Formula	Symmetry	Theory	Remark	Result
tetragonal Ni2MnV	No. 139	DFT-PBEsol	doubtful	conventional cell volume 88.23 Å³; number of atoms in the cell 8; volume per atom 11.03 Å³
rhombohedral AlB2N3	No. 155	rVV10	-	unit cell volume (hexagonal axes) 376.9 Å³; number of atoms in the cell 36
hexagonal GaNiLi	No. 189	DFT-PBE	-	conventional cell volume 116.9 Å³; number of atoms in the cell 9; volume per atom 12.99 Å³
rutile hafnium(IV) oxide	-	DFT (LDA)	-	unit cell volume 72.56 Å³; number of formula units Z 2